{"compound": "Cs2CrIF6", "space_group": "I4/mmm, No. 139", "method": "r²SCAN+U shifted to the HSE06 gap", "threshold energy for direct absorption of 1 per micrometer [eV]": 3.43, "calculated absorption threshold measured from the band-gap energy [eV]": 0.42, "threshold energy for direct absorption of 10 per micrometer [eV]": 6.08, "absorption coefficient at 589 nm from direct transitions [per μm]": 0.00, "limiting efficiency of a 0.5-micrometre-thick solar cell based on the direct absorption spectrum [%]": 0.8}
{"compound": "NdZnPO", "space_group": "R-3m, No. 166", "system": "electron carriers", "method": "HSE", "maximum S²σ/τ at 300 K [×10¹⁰ W/(m K² s)]": 27, "maximum S²σ/τ at 600 K [×10¹⁰ W/(m K² s)]": 60, "maximum S²σ/τ at 900 K [×10¹⁰ W/(m K² s)]": 84}
{"compound": "NaPrCr2O8", "space_group": "I-4m2, No. 119", "method": "r²SCAN", "electron band mass [m₀]": 1.30}
{"compound": "ScTaB4", "space_group": "Immm, No. 71", "method": "r²SCAN", "DOS at the Fermi level (SOC included) [per eV per atom]": 0.11, "SOC-corrected cohesive energy [eV per atom]": 6.99}
{"compound": "Hf4CO", "space_group": "P21/c", "method": "r²SCAN", "Hf 5d electron count per atom (filled states)": 2.8, "band center ε_5d − EF of occupied Hf states [eV]": -2.21, "C 2p electron count per atom (filled states)": 3.3, "band center ε_2p − EF of occupied C states [eV]": -3.71, "O 2p electron count per atom (filled states)": 4.8, "band center ε_2p − EF of occupied O states [eV]": -7.41}
{"compound": "SrFeTeO6", "space_group": "C2, No. 5", "method": "r²SCAN+rVV10", "magnetic moment per atom [μB/atom]": 0.00}
{"compound": "SrMo3O6(PO4)2", "space_group": "P21/m", "system": "(10-1) surface, ending in O over MoO3", "method": "r²SCAN+U", "magnetic moment within the atomic spheres of the uppermost Mo atoms [μB]": 0.43}
{"compound": "KCeHgCl6", "space_group": "P-31c, No. 163", "method": "r²SCAN+rVV10", "V/N [Å³ per atom]": 31.1}
{"compound": "Ba3AgO", "space_group": "C2/m, No. 12", "method": "r²SCAN+rVV10", "interband part of Im ε(ω) at a photon energy of 0.5 eV": 32, "interband part of Im ε(ω) at a photon energy of 0.75 eV": 30, "interband part of Im ε(ω) at a photon energy of 1 eV": 19, "interband part of Im ε(ω) at a photon energy of 1.25 eV": 12, "interband part of Im ε(ω) at a photon energy of 1.5 eV": 11, "interband part of Im ε(ω) at a photon energy of 2 eV": 5.6}
{"compound": "NdTeO3Br", "space_group": "P4/nmm, No. 129", "method": "r²SCAN and r²SCAN+rVV10", "remark": "has imaginary modes", "electronic dielectric constant": 6.77, "optical refractive index": 2.60, "optical birefringence": 0.487, "below-gap reflectance": 0.198, "electronic polarizability [Å³ per formula unit]": 15.7, "frequency of the highest polar LO mode [cm-1]": 679}
{"compound": "LaFeNiSi2", "space_group": "I-4m2, No. 119", "method": "r²SCAN", "Drude plasma energy ħΩ_p [eV]": 2.46, "rms Fermi velocity ⟨v_F²⟩^(1/2) [×10⁵ m/s]": 2.25, "interconnect figure of merit ρλ [×10⁻¹⁶ Ω m²]": 19.5, "lowest free-carrier plasma energy [eV]": 2.24, "maximum plasma energy ħω_p [eV]": 2.56, "ρ × λ (best axis) [×10⁻¹⁶ Ω m²]": 18.0}
{"compound": "AuIn3Sb2Te2", "space_group": "P-4m2, No. 115", "system": "on the lattice of AgIn3Sb2Te2", "method": "SevenNet-0 (machine-learned potential)", "frequency of the lowest Γ-point optical mode (negative values denote imaginary frequencies) [cm-1]": 22.11}
{"compound": "amorphous silicon boron oxide (B/(Si+B) = 0.49)", "method": "r²SCAN+rVV10", "remark": "a learned potential made the glass; the cells have voids", "mean Born charge of B [e]": 2.23, "mean Born charge of O [e]": -1.55, "mean Born charge of Si [e]": 3.20}
{"compound": "CaEuNBr", "space_group": "R3m, No. 160", "method": "r²SCAN shifted to the HSE06 gap", "calculated absorption threshold measured from the band-gap energy [eV]": 0.06, "threshold energy for direct absorption of 10 per micrometer [eV]": 1.58, "absorption coefficient at 589 nm from direct transitions [per μm]": 26, "limiting efficiency of a 0.5-micrometre-thick solar cell based on the direct absorption spectrum [%]": 30.3}
{"compound": "PbAs4Te7", "space_group": "P-3m1", "method": "r²SCAN+rVV10", "energy above hull (E_hull) [meV/atom]": 37, "crystal binding energy relative to isolated atoms [eV per atom]": 2.79, "D_calc [g cm⁻³]": 6.68, "spin-orbit-corrected formation energy per atom [eV per atom]": -0.035}
{"compound": "amorphous WO (atomic ratio W:O = 25:75)", "system": "Va(O) center, mean over sites", "method": "HSE", "remark": "this method missed its lab check; a learned potential made the glass; only 2 of 6 sites gave a value", "ε_vert(0→+1) − E_VBM [eV]": 2.89, "vertical (Franck–Condon) 0 → +1 transition level below the CBM [eV]": 0.96}
{"compound": "BaPd", "space_group": "Pnma, No. 62", "method": "r²SCAN", "ratio of absorption cross-section to particle volume for a small sphere suspended in water at wavelengths of 400 to 700 nm [μm²/μm³]": 18, "ratio of absorption cross-section to particle volume for a small sphere suspended in water at wavelengths of 700 to 1350 nm [μm²/μm³]": 7.0}
{"compound": "amorphous boron aluminum germanium silicon oxide (Al/(B+Al+Ge+Si) = 0.29, Ge/(B+Al+Ge+Si) = 0.29, Si/(B+Al+Ge+Si) = 0.12)", "method": "r²SCAN", "remark": "a learned potential made the glass", "static relative permittivity εr": 5.587}
{"compound": "Mg3Ru2IrSn3", "space_group": "P-62m, No. 189", "method": "r²SCAN", "shear modulus G [GPa]": 53.4, "modulus of elasticity [GPa]": 140, "Poisson's coefficient ν": 0.31, "D_calc [g cm⁻³]": 8.69, "bulk modulus [GPa]": 121, "universal anisotropy index (5G_V/GR + KV/KR − 6)": 0.14}
{"compound": "Ca2Sn3O8", "space_group": "C2/m, No. 12", "method": "derived from the RPA on the volume (on r²SCAN's orbitals)", "density (RPA) [g cm⁻³]": 5.221}
{"compound": "K2CoTiS4", "space_group": "Fddd, No. 70", "method": "r²SCAN+rVV10", "me* (DOS) [m₀]": 6.9, "conduction-band effective DOS at 300 K [cm⁻³]": 4.6e+20, "separation between the lowest conduction band and the next one of the same spin [eV]": 0.00, "hole eff. mass [m₀]": 4.2, "hole DOS mass mdh [m₀]": 5.8, "Nv at 300 K [cm⁻³]": 3.5e+20}
{"compound": "TiCrSi", "space_group": "P-62m, No. 189", "method": "r²SCAN", "reflectance trough wavelength [nm]": 580, "reflectivity at the dip [%]": 51}
{"compound": "NbVO4", "space_group": "P21/c", "method": "r²SCAN+U shifted to the HSE06 gap", "long-wavelength limit of the optical refractive index n∞": 2.42, "electronic dielectric constant": 5.86, "real refractive index (589 nm)": 2.69, "static electronic birefringence": 0.092, "birefringence Δn at 589 nm": 0.169, "threshold energy for direct absorption of 1 per micrometer [eV]": 2.14}
{"compound": "BaMg2Au2", "space_group": "I4/mmm, No. 139", "system": "-0.75% uniaxial strain along [001]", "method": "r²SCAN", "electronic DOS in a window of about ±0.2 eV centered on the Fermi energy [states/eV per atom]": 0.445, "E_strained − E_unstrained [meV/atom]": 0.270, "axial stress under uniaxial loading (tensile positive) [GPa]": -0.326}